First-principles data

B2Mn4Zr [Cmmm]
functional: r2SCAN
energy above hull: 103 meV/atom
cohesive energy: 4.78 eV/atom
states at Fermi level: 0.39 per eV per atom
unenhanced Sommerfeld coefficient: 6.44 mJ/(mol K²)
density: 6.78 g/cm³

AsBrCd3I2 [Pm]
functional: r2SCAN+rVV10
vibrational entropy (50 K): 97.3 J/(mol K)
vibrational entropy (100 K): 182.7 J/(mol K)
vibrational entropy (200 K): 290.5 J/(mol K)
vibrational entropy (298 K): 357.7 J/(mol K)
vibrational entropy (600 K): 478.1 J/(mol K)
vibrational entropy (1000 K): 567.0 J/(mol K)

CuMn3 [Pmmn], cell parameters taken from Ni3Cu
functional: PBEsol+DMFT
electronic heat capacity coefficient γ: 26.420 mJ/(mol K²)

Mg4S5Sc [I4/mmm]
functional: r2SCAN
energy above hull: 41 meV/atom
cohesive energy: 4.29 eV/atom
states at Fermi level: 0.16 per eV per atom
unenhanced Sommerfeld coefficient: 3.9 mJ/(mol K²)
density: 2.84 g/cm³

Cs2NpPd2Se4 [C2/m]
functional: r2SCAN+rVV10
energy above hull: 74 meV/atom
cohesive energy: 4.06 eV/atom
states at Fermi level: 0.36 per eV per atom
unenhanced Sommerfeld coefficient: 7.65 mJ/(mol K²)
density: 6.70 g/cm³
formation energy with spin-orbit coupling: -1.137 eV/atom

BrI2Ti [Ama2], uniaxially strained by +1% along [010]
functional: PBEsol+DMFT
electronic heat capacity coefficient γ: 52.56 mJ/(mol K²)

La3PS2 [P-3m1]
functional: r2SCAN+rVV10
energy above hull: 13 meV/atom
cohesive energy: 6.01 eV/atom
states at Fermi level: 0.40 per eV per atom
unenhanced Sommerfeld coefficient: 5.64 mJ/(mol K²)
density: 5.44 g/cm³

ordered Hf0.75Zr0.25O2 [P-42m]
functional: r2SCAN, harmonic
ratio of the lowest phonon gap's upper edge to its lower (1 if there is no gap) by r2SCAN: 1
zero-point energy by r2SCAN: 67.0 meV per atom
vibrational entropy at 298 K by r2SCAN: 60.9 J/(mol K)

AuNi2Pd2 [P-3m1], double counting: fixed, bands: r2scan, kelvin: 600
functional: r2SCAN+DMFT at 600 K with a fixed double counting
magnetic ions' share of the states at the poorer edge of the gap by DMFT, taken as 0 if there is no gap or a wide band sets it: 0.00 %
electronic heat capacity coefficient by DMFT: 79.0 mJ/(mol K²)

Hf6Zn7 [R-3m]
functional: r2SCAN
energy above hull: 0.0 meV/atom
cohesive energy: 3.98 eV/atom
states at Fermi level: 0.49 per eV per atom
unenhanced Sommerfeld coefficient: 14.9 mJ/(mol K²)
density: 11.3 g/cm³
formation energy with spin-orbit coupling: -0.255 eV/atom

PdSi3Y2 [Fmmm]
functional: r2SCAN
energy above hull: 0.0 meV/atom
cohesive energy: 5.36 eV/atom
states at Fermi level: 0.45 per eV per atom
unenhanced Sommerfeld coefficient: 6.30 mJ/(mol K²)
density: 5.24 g/cm³

Ca2LaPb3Pt2Rh [Amm2]
functional: r2SCAN
energy above hull: 0.0 meV/atom
cohesive energy: 4.52 eV/atom
states at Fermi level: 0.63 per eV per atom
unenhanced Sommerfeld coefficient: 13.41 mJ/(mol K²)
density: 10.46 g/cm³
formation energy with spin-orbit coupling: -0.801 eV/atom

Nb3Au [Pm-3n]
functional: r2SCAN
mean linear thermal expansion coefficient at 300 K: 7.782 10⁻⁶/K
mean Grüneisen parameter at 300 K: 1.946
heat capacity at constant pressure at 300 K: 100.80 J/(mol K)
entropy at 298.15 K: 152.80 J/(mol K)

MgNi2Bi4 [Cmcm]
functional: PBEsol+DMFT at 600 K with a fixed double counting
magnetic ions' share of the states at the poorer edge of the gap by DMFT, taken as 0 if there is no gap or a wide band sets it: 0.00 %
electronic heat capacity coefficient by DMFT: 8.4 mJ/(mol K²)

Ti3TaTl2C2 [P3m1]
functional: PBEsol+DMFT
electronic heat capacity coefficient γ: 8.912 mJ/(mol K²)

PdAu2Te6 [P-31m]
functional: r2SCAN+rVV10
energy above hull: 7 meV/atom
cohesive energy: 3.17 eV/atom
states at Fermi level: 0.51 per eV per atom
unenhanced Sommerfeld coefficient: 10.89 mJ/(mol K²)
density: 9.22 g/cm³
formation energy with spin-orbit coupling: -0.154 eV/atom

CMo3Zn3 [Fd-3m]
functional: r2SCAN
energy above hull: 0.0 meV/atom
cohesive energy: 4.25 eV/atom
states at Fermi level: 0.12 per eV per atom
unenhanced Sommerfeld coefficient: 1.96 mJ/(mol K²)
density: 9.10 g/cm³

AsPtSe2Y4 [P2/m]
functional: r2SCAN
energy above hull: 60 meV/atom
cohesive energy: 5.55 eV/atom
states at Fermi level: 0.60 per eV per atom
unenhanced Sommerfeld coefficient: 11.28 mJ/(mol K²)
density: 6.63 g/cm³
formation energy with spin-orbit coupling: -1.787 eV/atom

Hf6RhZn5 [Immm]
functional: r2SCAN
energy above hull: 48 meV/atom
cohesive energy: 4.56 eV/atom
states at Fermi level: 0.48 per eV per atom
unenhanced Sommerfeld coefficient: 13.7 mJ/(mol K²)
density: 11.8 g/cm³
formation energy with spin-orbit coupling: -0.317 eV/atom

InSn2Zn2 [P4/mbm]
functional: r2SCAN
energy above hull: 170 meV/atom
cohesive energy: 2.21 eV/atom
states at Fermi level: 0.36 per eV per atom
unenhanced Sommerfeld coefficient: 4.20 mJ/(mol K²)
density: 7.27 g/cm³
formation energy with spin-orbit coupling: 0.169 eV/atom

Au7IP10 [P-31m]
functional: r2SCAN
isochoric heat capacity (50 K): 157 J/(mol K)
isochoric heat capacity (100 K): 239 J/(mol K)
isochoric heat capacity (200 K): 346 J/(mol K)
isochoric heat capacity (298 K): 392 J/(mol K)
isochoric heat capacity (600 K): 434 J/(mol K)
isochoric heat capacity (1000 K): 443 J/(mol K)

Co7Ti2, (001) slab, thickness ~12 Å, Ni replacing the outermost Co atoms
functional: PBEsol+DMFT
electronic heat capacity coefficient γ: 65.682 mJ/(mol K²)

Ca2GaNi3 [R-3m]
functional: PBEsol+DMFT
electronic heat capacity coefficient γ: 8.598 mJ/(mol K²)

amorphous Hf65Ba35 oxynitride with 31% N
functional: r2SCAN+rVV10
remark: a learned potential made the glass
vibrational entropy at 300 K: 2.99 k_B per atom
zero-point energy: 58.8 meV/atom

Ag2Y3Zn4 [C2/m]
functional: r2SCAN
energy above hull: 33 meV/atom
cohesive energy: 3.04 eV/atom
states at Fermi level: 0.70 per eV per atom
unenhanced Sommerfeld coefficient: 14.94 mJ/(mol K²)
density: 6.63 g/cm³

a-B0.53Mg0.47O0.742N0.349
functional: r2SCAN+rVV10
remark: a learned potential made the glass
vibrational entropy at 300 K: 1.58 k_B per atom
zero-point energy: 108 meV/atom

MnRuZn2 [P4/mmm]
functional: r2SCAN
energy above hull: 0.0 meV/atom
cohesive energy: 3.29 eV/atom
states at Fermi level: 0.27 per eV per atom
unenhanced Sommerfeld coefficient: 2.56 mJ/(mol K²)
density: 8.71 g/cm³

Au2In3Y2 [C2/m]
functional: r2SCAN
energy above hull: 75 meV/atom
cohesive energy: 3.87 eV/atom
states at Fermi level: 0.41 per eV per atom
unenhanced Sommerfeld coefficient: 6.79 mJ/(mol K²)
density: 9.35 g/cm³
formation energy with spin-orbit coupling: -0.704 eV/atom

CrCuGa2Ir4 [P4/mmm]
functional: r2SCAN
energy above hull: 16 meV/atom
cohesive energy: 5.50 eV/atom
states at Fermi level: 0.30 per eV per atom
unenhanced Sommerfeld coefficient: 5.68 mJ/(mol K²)
density: 15.75 g/cm³
formation energy with spin-orbit coupling: -0.288 eV/atom

MgScCo4 [F-43m]
functional: PBEsol+DMFT
electronic heat capacity coefficient γ: 58.962 mJ/(mol K²)

amorphous 54TiO2-24.1Ta2O5-21.9Nb2O5 (mol%)
functional: r2SCAN+rVV10
remark: a learned potential made the glass
vibrational entropy at 300 K: 2.30 k_B per atom
zero-point energy: 72.8 meV/atom

C2GaSnV4 [P-6m2]
functional: PBEsol, harmonic
ratio of the lowest phonon gap's upper edge to its lower (1 if there is no gap) by PBEsol: 1.73
zero-point energy by PBEsol: 61.3 meV per atom
vibrational entropy at 298 K by PBEsol: 169.6 J/(mol K)